DFT results

1. Ga3Al2P3S3 (Pmm2), Al vacancy, in the growth that favours it most: r²SCAN with HSE06 band edges charge-state -3 formation energy (E<sub>F</sub> at the VB maximum) 7.54 eV
2. LiSr<sub>2</sub>(CN<sub>2</sub>)Br<sub>3</sub> (Fd-3m), vacancy on the N sublattice (V<sub>N</sub>): HSE06 (+1/0) CTL above the VBM 4.29 eV, (+1/0) CTL below the CBM 0.93 eV, (0/-1) CTL above the VBM 4.62 eV, (0/-1) CTL below the CBM 0.60 eV, (-1/-2) CTL above the VBM 5.04 eV, (-1/-2) CTL below the CBM 0.18 eV